Computed values

At the r²SCAN level, monoclinic GaInO2 (space group P21/m) shows a unit cell volume of 1004 Å³, a number of formula units Z of 18 and a volume per atom of 13.95 Å³.
At the vdW-DF3-opt2 level, trigonal TiSSe (space group P-3m1) shows a unit cell volume (Z = 2) of 121.0 Å³ and a volume per atom of 20.16 Å³.